{"compound": "GaBiF6", "space_group": "R-3, #148", "system": "-1% biaxial strain in the (11-20) plane", "method": "HSE06", "calculated direct band gap [eV]": 6.624, "elastic strain energy [meV atom⁻¹]": 0.642, "average in-plane stress (σ_xx + σ_yy)/2 (tensile > 0) [GPa]": -0.580}
{"compound": "cubic perovskite MgCsCl3", "system": "at 1 GPa", "method": "PBEsol", "lowest optical-branch frequency at the BZ center (negative for an imaginary mode) [cm^-1]": 85.58, "average electronic part of the relative permittivity": 3.137, "isotropically averaged refractive index n(λ → ∞)": 1.771, "extraordinary minus ordinary refractive index": 0.000}
{"compound": "VCsP2S7", "space_group": "C2, #5", "method": "r2SCAN with spin–orbit coupling", "μ_orb of V (spins ∥ b) [μ_B]": -0.028}
{"compound": "Ga2RuZr6", "space_group": "P-62m, #189", "method": "r2SCAN", "volume per atom [Å³/atom]": 20.3}